Simulation summary

EAM (force field) predicts that WCuAl in Imma has a cell volume V of 175.3 Å³ and a number of atoms in the cell of 12.
PBEsol gives Al2 C4 Ti3 W3 in #156 a volume of the conventional unit cell (12 atoms) of 144.0 Å³.
r2SCAN predicts that Mo1 O12 Rb6 W2 in #70 has a volume of the conventional unit cell of 3679 Å³, a number of atoms in the cell of 168 and a volume per atom of 21.90 Å³.
r2SCAN predicts that Co1 Ni4 Pt3 in #5 has a unit cell volume of 201.1 Å³ and a number of atoms in the cell of 16.
MACE-MPA-0 (machine-learned potential) gives KNaUCl6 in Cm a volume of the unit cell of 642.4 Å³ and a number of formula units Z of 2.
r²SCAN+rVV10 gives As3 Ba3 Cu1 Li2 in #187 a volume of the unit cell of 233.9 Å³ and a number of atoms in the cell of 9.
r2SCAN predicts that Br1 K1 Se3 in #160 has a unit cell volume (hexagonal axes) of 529.3 Å³ and a number of formula units Z of 3.
r2SCAN predicts that Dy2 O6 Rb3 Tb1 in #12 has a volume of the unit cell (Z = 2) of 411.1 Å³.